Q: What does r²SCAN+rVV10, Reuss's bound at 300 K give for the sodium gallium telluride NaGaTe2 (I4/mcm)?
A: The Reuss-averaged bulk modulus BR at room temperature (r2SCAN+vdW) is 23.2 GPa.